First-principles data

PET-MAD-S 1.6 (machine-learned potential) predicts that FrCs3I4 (Cmmm, orthorhombic) has a polycrystalline shear modulus in the Voigt-Reuss-Hill approximation of 4.26 GPa, an aggregate Young's modulus Y (VRH) of 10.84 GPa, a Poisson's ratio νH in the Hill approximation of 0.271, a vL (polycrystal) of 1.873 km/s, an isotropic aggregate VS of 1.049 km/s and an elastic Debye temperature θD of 88.53 K.
PET-OMat-S (machine-learned potential) predicts that MgRh6Pd (C2/m, monoclinic) has a polycrystalline shear modulus in the Voigt-Reuss-Hill approximation of 102.3 GPa, an aggregate Young's modulus Y (VRH) of 261.8 GPa, a Poisson's ratio νH in the Hill approximation of 0.280, a vL (polycrystal) of 5.573 km/s, an isotropic aggregate VS of 3.080 km/s and an elastic Debye temperature θD of 419.9 K.
MACE-MPA-0 (machine-learned potential) gives Zr6CoIn2 (P-62m) a polycrystalline shear modulus in the Voigt-Reuss-Hill approximation of 41.79 GPa, an aggregate Young's modulus Y (VRH) of 110.4 GPa, a c11 of 163.2 GPa, a c12 of 77.13 GPa, a c13 of 81.19 GPa and a c33 of 123.8 GPa.
DFT-PBEsol gives Y2Ga2Se (R-3m, rhombohedral) a polycrystalline shear modulus in the Voigt-Reuss-Hill approximation of 55.20 GPa, an aggregate Young's modulus Y (VRH) of 134.7 GPa, a c11 of 178.9 GPa, a c12 of 44.04 GPa, a c13 of 48.08 GPa and a c33 of 103.8 GPa.